Calculated properties

Calculations on SnCdLi2Te2Se2 (space group No. 42) with HSE06 yield a conventional cell volume of 939.4 Å³ and a number of formula units Z of 4.

Calculations on Tl9Ru3Gd2 (space group No. 63) with PBE+U yield a conventional cell volume of 1322 Å³, a number of formula units Z of 4 and a volume per atom of 23.60 Å³.

With r²SCAN, we obtain for CdAgYF6 (space group No. 102) a conventional cell volume of 295.2 Å³, a number of formula units Z of 2 and a volume per atom of 16.40 Å³.

Calculations on Ga4Se3S (space group Pm) with HSE06+D3 yield a conventional cell volume of 195.3 Å³ and a number of formula units Z of 1.

With PET-OMAD-S (machine-learned potential), we obtain for Y2O3 (space group R-3c) a conventional cell volume (hexagonal axes, Z = 6) of 427.7 Å³ and a volume per atom of 14.26 Å³.

Calculations on Al5In2Sb7 (space group No. 160) with r²SCAN yield a conventional cell volume (hexagonal axes, Z = 3) of 1304 Å³.

With r²SCAN, we obtain for scheelite VSmO4 a conventional cell volume of 298.1 Å³, a number of formula units Z of 4 and a volume per atom of 12.42 Å³.

Calculations on InFe2GaO6 (space group P-3m1) with MACE-MPA-0 (machine-learned potential) yield a conventional cell volume of 117.2 Å³ and a number of formula units Z of 1.

With r²SCAN, we obtain for Pt9HfMg2 (space group No. 123) a conventional cell volume of 185.4 Å³, a number of formula units Z of 1 and a volume per atom of 15.45 Å³.

With MACE-MPA-0+D3(BJ) (machine-learned potential), we obtain for AlGa3N4 (space group No. 8) a conventional cell volume (32 atoms) of 357.7 Å³.

With HSE06, we obtain for Ti3TaSi4 (space group No. 6) a conventional cell volume (Z = 1) of 117.3 Å³.

With PET-OMat-S (machine-learned potential), we obtain for ZnSrP (space group No. 12) a conventional cell volume of 289.5 Å³, a number of atoms in the cell of 12 and a volume per atom of 24.13 Å³.

Calculations on Mg3Ti2O5 (space group R-3m) with r²SCAN yield a conventional cell volume (hexagonal axes, Z = 3) of 279.9 Å³.

With r2SCAN+rVV10, we obtain for SnK2Cl6 (space group No. 14) a conventional cell volume of 486.7 Å³, a number of formula units Z of 2 and a volume per atom of 27.04 Å³.

Calculations on TaO2(ClO2) (space group P2) with r2SCAN+rVV10 yield a conventional cell volume of 89.46 Å³ and a number of atoms in the cell of 6.

Calculations on WS3 (space group No. 63) with PET-OMAD-S (machine-learned potential) yield a conventional cell volume (Z = 4) of 600.1 Å³.

With r²SCAN, we obtain for VSc3O6 (space group No. 206) a conventional cell volume of 920.0 Å³ and a number of atoms in the cell of 80.

Calculations on low quartz (SiO2) with LDA yield a conventional cell volume (Z = 3) of 109.7 Å³.

Calculations on Ir3V (space group No. 194) with PBE yield a conventional cell volume (16 atoms) of 225.3 Å³.

With PBE, we obtain for Ni13Lu4B4 (space group No. 65) a conventional cell volume of 547.7 Å³ and a number of atoms in the cell of 42.

Calculations on PH2F3 (space group No. 44) with r2SCAN+rVV10 yield a conventional cell volume of 134.6 Å³ and a number of formula units Z of 2.

With r2SCAN+rVV10, we obtain for AlAuSr2 (space group No. 160) a conventional cell volume (hexagonal axes, 12 atoms) of 424.2 Å³.

With SOGGA11, we obtain for YGeTeO6 (space group No. 149) a conventional cell volume (Z = 1) of 116.8 Å³ and a volume per atom of 12.98 Å³.

Calculations on Au2Ag2LuLa (space group No. 44) with r²SCAN yield a conventional cell volume (Z = 2) of 269.2 Å³ and a volume per atom of 22.43 Å³.

Calculations on Mg2Si2GeO8 (space group No. 5) with PBEsol yield a conventional cell volume of 246.4 Å³ and a number of formula units Z of 2.

With r²SCAN, we obtain for GaScZnO4 (space group No. 160) a conventional cell volume (hexagonal axes) of 236.5 Å³ and a number of formula units Z of 3.

With r2SCAN+U+rVV10, we obtain for Ga2NiO4 (space group No. 74) a conventional cell volume of 280.3 Å³ and a number of atoms in the cell of 28.

Calculations on Li2LaPt3 (space group P6/mmm) with r²SCAN yield a conventional cell volume of 101.4 Å³, a number of atoms in the cell of 6 and a volume per atom of 16.90 Å³.

With r²SCAN, we obtain for Ba8Sb3As (space group No. 38) a conventional cell volume of 1018 Å³ and a number of atoms in the cell of 24.

Calculations on ZnLa2O4 (space group No. 64) with HSE06 yield a conventional cell volume (28 atoms) of 392.6 Å³.

Calculations on Zn5CdSeTe5 (space group No. 156) with PBEsol yield a conventional cell volume (12 atoms) of 335.4 Å³ and a volume per atom of 27.95 Å³.

With rev-vdW-DF2, we obtain for SO2 (space group P21) a conventional cell volume (6 atoms) of 106.1 Å³.